DFT results

GeS4Sr2 (P2_1/m) | PBEsol (remark: without LO-TO splitting) | highest-frequency Γ mode without LO–TO splitting: 407 cm-1
rubidium hexafluorotantalate (RbTaF6) (Fm-3m), +3% uniaxial strain along [111] | PBEsol (remark: without LO-TO splitting) | highest-frequency Γ mode without LO–TO splitting: 680 cm-1
Au2NiSn (P4/nmm) | PET-OMat-S (machine-learned potential) (remark: without LO-TO splitting) | highest-frequency Γ mode without LO–TO splitting: 186 cm-1
AuNb6Pd3 (Amm2) | PET-OMat-S (machine-learned potential) (remark: without LO-TO splitting) | highest-frequency Γ mode without LO–TO splitting: 228 cm-1
O3SbSc (R3m) | MACE-MPA-0 (machine-learned potential) (remark: without LO-TO splitting) | highest-frequency Γ mode without LO–TO splitting: 614 cm-1
BaF6W (Fm-3m), +2% uniaxial strain along [001], other dimensions held | SevenNet-l3i5 (machine-learned potential) (remark: without LO-TO splitting) | highest-frequency Γ mode without LO–TO splitting: 585 cm-1
FNaO4SZn (C2/c) | r²SCAN (remark: without LO-TO splitting) | highest-frequency Γ mode without LO–TO splitting: 1144 cm-1
cesium lead bromide (CsPbBr3) (Cmcm), +3.6% biaxial strain in the (010) plane | PBEsol (remark: without LO-TO splitting) | highest-frequency Γ mode without LO–TO splitting: 132 cm-1
CoGe2Ni2Ti (P4mm) | PBEsol (remark: without LO-TO splitting) | highest-frequency Γ mode without LO–TO splitting: 320 cm-1
Br6LaRbSn (P312), +2% biaxial strain in the (11-20) plane | PBEsol (remark: without LO-TO splitting) | highest-frequency Γ mode without LO–TO splitting: 166 cm-1
Ga3In3SSe5 (Cm), +1.5% biaxial strain in the (001) plane | SevenNet-0+D3(BJ) (machine-learned potential) (remark: without LO-TO splitting) | highest-frequency Γ mode without LO–TO splitting: 284 cm-1
AlIr2Ti (Fm-3m), on the lattice of TiCo2Al | rVV10 (remark: without LO-TO splitting) | highest-frequency Γ mode without LO–TO splitting: 397 cm-1
calcium magnesium silicide (CaMgSi) (F-43m) | PBEsol (remark: without LO-TO splitting) | highest-frequency Γ mode without LO–TO splitting: 277 cm-1
TiZn2Zr (P4/mmm) | PBEsol (remark: without LO-TO splitting) | highest-frequency Γ mode without LO–TO splitting: 239 cm-1
Al2AsIn2P3 (R3m) | r²SCAN (remark: without LO-TO splitting) | highest-frequency Γ mode without LO–TO splitting: 443 cm-1
pyrochlore O7V2Y2 | r2SCAN+U (remark: has imaginary modes; without LO-TO splitting) | highest-frequency Γ mode without LO–TO splitting: 745 cm-1
CsF3Ge (R3c) | PBEsol (remark: without LO-TO splitting) | highest-frequency Γ mode without LO–TO splitting: 525 cm-1
Pb4S2SeTe (I-42m) | PBEsol (remark: without LO-TO splitting) | highest-frequency Γ mode without LO–TO splitting: 189 cm-1
CGaY2 (R-3m) | PBEsol (remark: without LO-TO splitting) | highest-frequency Γ mode without LO–TO splitting: 432 cm-1
π-Al9FeMg3Si5 | r²SCAN (remark: without LO-TO splitting) | highest-frequency Γ mode without LO–TO splitting: 392 cm-1
AgF5Si (C2/c) | r²SCAN (remark: without LO-TO splitting) | highest-frequency Γ mode without LO–TO splitting: 802 cm-1
Rb2TiCl4F2 (C2/m) | r2SCANh (remark: without LO-TO splitting) | highest-frequency Γ mode without LO–TO splitting: 622 cm-1
CSi5 (P3m1), at 6 GPa | r²SCAN (remark: without LO-TO splitting) | highest-frequency Γ mode without LO–TO splitting: 761 cm-1
Lu4O9Sr3 (R32) | r²SCAN (remark: has imaginary modes; without LO-TO splitting) | highest-frequency Γ mode without LO–TO splitting: 680 cm-1